{"compound": "K2BeS2", "space_group": "Ibam", "method": "AFQMC on cohesion (against r²SCAN+rVV10)", "AFQMC correction to the cohesive energy [eV atom⁻¹]": -0.11}